NiW2 in Fm-3m was studied in PET-OMat-S (machine-learned potential), where its volume of the conventional unit cell equals 191.8 Å³ and its number of formula units Z equals 4.

Within DFT (PBEsol), Hf3N4Zr in C2/m is found to have a volume of the conventional unit cell of 183.1 Å³ and a number of formula units Z of 2.

GeMnNi in Cmcm was studied in DFT (PBEsol), where its volume of the conventional unit cell equals 143.6 Å³ and its number of atoms in the cell equals 12.

CaNa2NpO4 in P2/m was studied in r2SCAN+U, where its volume of the conventional unit cell (8 atoms) equals 113.4 Å³ and its volume per atom equals 14.18 Å³.

Within r2SCAN meta-GGA, C4Hf2SnTi in P3m1 is found to have a volume of the conventional unit cell of 121.1 Å³, a number of atoms in the cell of 8 and a volume per atom of 15.13 Å³.

cubic SrTiO3 in Pm-3m was studied in r2SCANh, where its volume of the conventional unit cell (Z = 1) equals 59.10 Å³ and its volume per atom equals 11.82 Å³.

Al3CuMo4 in P3m1 was studied in r2SCAN meta-GGA, where its volume of the conventional unit cell equals 120.8 Å³, its number of atoms in the cell equals 8 and its volume per atom equals 15.10 Å³.

CuGeMg2O4 in Cm was studied in optB88-vdW, where its volume of the conventional unit cell equals 170.2 Å³ and its number of formula units Z equals 2.

Li5MgSi2 in P-4m2 was studied in DFT (PBEsol), where its volume of the conventional unit cell equals 120.4 Å³ and its number of atoms in the cell equals 8.

Ga8SnZn2 in Cmmm was studied in r2SCAN meta-GGA, where its volume of the conventional unit cell (22 atoms) equals 443.3 Å³.

Within r2SCAN meta-GGA, GaGe3Pt2Sc2 in Cm is found to have a volume of the conventional unit cell of 278.4 Å³ and a number of formula units Z of 2.

Within HSE12s, Mg4Ta2Pd3Ir3 in P4/mmm is found to have a volume of the conventional unit cell (12 atoms) of 184.6 Å³ and a volume per atom of 15.38 Å³.

Within MACE-MPA-0 (machine-learned potential), Hg3PbSeTe3 in P4/mmm is found to have a volume of the conventional unit cell (8 atoms) of 240.9 Å³.

Within PET-OMat-S (machine-learned potential), GaO6Pb2V in P4/mmm is found to have a volume of the conventional unit cell of 121.9 Å³, a number of atoms in the cell of 10 and a volume per atom of 12.19 Å³.

P3Sc2Y2Zr in I-4m2 was studied in r2SCAN+rVV10, where its volume of the conventional unit cell (16 atoms) equals 335.7 Å³.

Within r2SCAN meta-GGA, Ge3MgPt4Sr2 in P-4m2 is found to have a volume of the conventional unit cell of 199.5 Å³ and a number of atoms in the cell of 10.